Computed values

## rhombohedral CsGaAl₂Cl₈ (R-3, #148)
r²SCAN+rVV10 results
average Bader volume per Cs atom: 37.1 Å3
average Bader volume per Ga atom: 24.4 Å3
average Bader volume per Al atom: 4.5 Å3
average Bader volume per Cl atom: 34.4 Å3

## rhombohedral Zn₃Cr₃O₈ (R-3m, #166)
r²SCAN+U results
average Bader volume per Zn atom: 9.9 Å3
average Bader volume per Cr atom: 7.3 Å3
average Bader volume per O atom: 11.7 Å3